Compound & Space group & Case & Functional & Remark & Lowest stable charge state q$_{min}$ [e] \\
\hline
baddeleyite-type HfO$_{2}$ & - & C$_\text{O}$-Sn$_\text{Hf}$ associate & HSE & some electrons of C_O–Sn_Hf(-4) may be the host's own; shallow levels aren't counted & -4 \\
HfZrO$_{4}$ & Pc, No. 7 & La$_\text{Hf}$-W$_\text{Hf}$ associate, alloy with ordered site occupancy & HSE & some electrons of La_Hf–W_Hf(-5) may be the host's own; La_Hf–W_Hf(-5) may not be converged; shallow levels aren't counted & -5 \\